Task: estimate the DFT (r2SCAN) result for GdBi2O4F [P4/mmm, #123].
Answer: mean spins with what they induce (Gd) 7 μB

Task: estimate the DFT (r2SCAN) result for CuNiPdSe4 [Imma].
Answer: mean spins with what they induce (Ni) 0.94 μB